Simulation summary

GdCu2 (Fd-3m, No. 227) was studied in MACE-MPA-0 (machine-learned potential), where its cell volume (Z = 8) equals 419.1 Å³.
Within GGA-PBE, Ge3Si3N8 (Imm2) is found to have a cell volume of 261.0 Å³ and a number of formula units Z of 2.
TaMoSi (Pnma) was studied in GGA-PBEsol, where its cell volume equals 181.6 Å³ and its number of formula units Z equals 4.
CaNi2Ge2 (I4/mmm, No. 139) was studied in GGA-PBE, where its cell volume equals 168.4 Å³, its number of atoms in the cell equals 10 and its volume per atom equals 16.84 Å³.
Co2Al3Ga (Pn-3m, No. 224) was studied in PET-OMat-S (machine-learned potential), where its cell volume equals 181.3 Å³ and its number of atoms in the cell equals 12.
Within PET-OMat-S (machine-learned potential), Na2SeO4 (Fddd, No. 70) is found to have a cell volume of 818.7 Å³, a number of formula units Z of 8 and a volume per atom of 14.62 Å³.
Within r²SCAN, Mn3Ni14Be8Si3 (P4/mmm, No. 123) is found to have a cell volume (28 atoms) of 275.8 Å³.
Within r²SCAN, ScPtAl (P-62m, No. 189) is found to have a cell volume of 157.8 Å³, a number of formula units Z of 3 and a volume per atom of 17.53 Å³.
CeCuZn (Imm2, No. 44) was studied in SCAN, where its cell volume (Z = 4) equals 228.5 Å³.
CuFeV4O12 (P-1, No. 2) was studied in DFT-LDA, where its cell volume (18 atoms) equals 214.4 Å³ and its volume per atom equals 11.91 Å³.
Within r2SCAN+rVV10, CdSiP2 (I-42d) is found to have a cell volume (Z = 4) of 336.8 Å³ and a volume per atom of 21.05 Å³.
Within r²SCAN, Tm5Ir19P12 (P-62m, No. 189) is found to have a cell volume of 541.4 Å³, a number of atoms in the cell of 36 and a volume per atom of 15.04 Å³.
Within SevenNet-l3i5 (machine-learned potential), Zr3In3Al2 (P-62m, No. 189) (remark: doubtful: it relaxed to a cell whose proportions differ from the given one's by over 8%) is found to have a cell volume (8 atoms) of 168.6 Å³.
MgCdCu2O4 (P3m1, No. 156) was studied in GGA-PBE, where its cell volume equals 209.0 Å³ and its number of formula units Z equals 2.
Ta5W3 (Im-3m, No. 229) was studied in rev-vdW-DF2, where its cell volume (Z = 2) equals 272.9 Å³.
Within HSE06+D3, C34H44 (P-1, No. 2) is found to have a cell volume of 642.6 Å³, a number of formula units Z of 1 and a volume per atom of 8.239 Å³.
Within r²SCAN, Gd2UHfO8 (Pmm2) is found to have a cell volume of 148.6 Å³ and a number of atoms in the cell of 12.
Within vdW-DF2, Sr4Sb2S (I4/mmm) is found to have a cell volume of 548.1 Å³, a number of formula units Z of 2 and a volume per atom of 39.15 Å³.
K2CoCl4 (P21/m) was studied in r²SCAN, where its cell volume (Z = 2) equals 400.7 Å³.
Within AM05, Mg2PdO4 (Cmmm, No. 65) is found to have a cell volume (Z = 2) of 153.8 Å³.
PbTaNO2 (P4mm) was studied in SevenNet-l3i5 (machine-learned potential), where its cell volume equals 71.35 Å³ and its number of atoms in the cell equals 5.
Within GGA-PBEsol, GaAlSe2 (I4/mcm) is found to have a cell volume of 357.1 Å³, a number of atoms in the cell of 16 and a volume per atom of 22.32 Å³.
PtGeS (P2_13, No. 198) was studied in r²SCAN, where its cell volume (12 atoms) equals 205.4 Å³ and its volume per atom equals 17.12 Å³.
Within r2SCAN+rVV10, CsK2Cu3As2 (R-3m, No. 166) is found to have a cell volume (hexagonal axes) of 606.2 Å³ and a number of atoms in the cell of 24.
Ba3PbO4 (P4mm, No. 99) was studied in r2SCAN+D3(BJ), where its cell volume equals 156.3 Å³, its number of formula units Z equals 1 and its volume per atom equals 19.53 Å³.
Zr4CoNi (I422, No. 97) was studied in r²SCAN, where its cell volume equals 218.8 Å³, its number of formula units Z equals 2 and its volume per atom equals 18.23 Å³.
Within DFT-LDA, Mg2ZrSnO6 (P4/mmm, No. 123) is found to have a cell volume of 128.3 Å³ and a number of atoms in the cell of 10.
BaPdNiGa (R3m, No. 160) was studied in MACE-MPA-0 (machine-learned potential), where its cell volume (hexagonal axes, 12 atoms) equals 277.4 Å³ and its volume per atom equals 23.11 Å³.
Within r²SCAN, Pr3Pd2Ge3 (Cmcm) is found to have a cell volume (Z = 4) of 745.3 Å³.
Ti2Mo6Al (P-3m1) was studied in r²SCAN, where its cell volume equals 141.0 Å³ and its number of atoms in the cell equals 9.
CdZn3Se4 (P-43m, No. 215) was studied in r²SCAN, where its cell volume equals 193.4 Å³ and its number of formula units Z equals 1.
Ag9InSn2 (P-6m2, No. 187) was studied in GGA-PBEsol, where its cell volume equals 222.8 Å³ and its number of atoms in the cell equals 12.